First-principles data

We ran r²SCAN on Au$_{5}$Pd$_{3}$Mn (space group No. 44) and found that its volume of the conventional unit cell is 294.1 Å³, its number of formula units Z is 2 and its volume per atom is 16.34 Å³.

We ran r2SCAN-L on ZrHf$_{2}$C$_{2}$ (space group No. 166) and found that its volume of the unit cell (hexagonal axes) is 227.3 Å³, its number of formula units Z is 3 and its volume per atom is 15.15 Å³.

We ran r²SCAN on GaCoFe (space group No. 164) and found that its unit cell volume (6 atoms) is 71.76 Å³ and its volume per atom is 11.96 Å³.

We ran r²SCAN on IrCo$_{3}$Ge$_{6}$Te$_{2}$ (space group No. 1) and found that its volume of the unit cell is 426.7 Å³, its number of formula units Z is 2 and its volume per atom is 17.78 Å³.

We ran GGA-PBEsol on Hf2W2CN2 (space group Imm2) and found that its unit cell volume (14 atoms) is 167.2 Å³.

When NbTaLi$_{2}$O$_{6}$ (space group No. 146) is calculated with GGA-PBEsol, the unit-cell volume (hexagonal axes) is 318.7 Å³ and the number of atoms in the cell is 30.

We ran r²SCAN on PtSrSe$_{2}$ (space group No. 71) and found that its unit-cell volume (8 atoms) is 191.8 Å³.

When CsOsF6 (space group R-3) is calculated with r2SCAN+D3(BJ)-ATM, the cell volume (hexagonal axes) is 418.4 Å³, the number of atoms in the cell is 24 and the volume per atom is 17.43 Å³.

We ran r²SCAN on PbAgSF (space group No. 129) and found that its unit cell volume (8 atoms) is 152.0 Å³.

When IrGe (space group P213) is calculated with HISS, the cell volume V (8 atoms) is 112.8 Å³ and the volume per atom is 14.10 Å³.

We ran MACE-MPA-0 (machine-learned potential) on NbRbF$_{3}$ (space group No. 221) and found that its unit cell volume is 89.37 Å³ and its number of formula units Z is 1.

We ran GGA-PBE on MnW (space group No. 166) (remark: not the ground state) and found that its volume of the unit cell (hexagonal axes) is 85.11 Å³ and its number of atoms in the cell is 6.